Computed values

triclinic Ba1 La1 O9 Si3 Tl1 in P1̄, triclinic by Boltzmann equation in the hybrid HSE06 -> share of the lattice thermal conductivity that is tunnelling between modes at 300 K by the Boltzmann equation in HSE06 27.58 %, ratio of the best direction's lattice thermal conductivity to the worst's at 300 K by the Boltzmann equation in HSE06 1.62, lattice thermal conductivity in its worst direction at 300 K by the Boltzmann equation in HSE06 0.71 W/(m K), mean width of the phonons, as a share of their frequency, in HSE06 at 300 K 3.2 %, mean lattice thermal conductivity at 300 K by the Boltzmann equation in HSE06 0.96 W/(m K)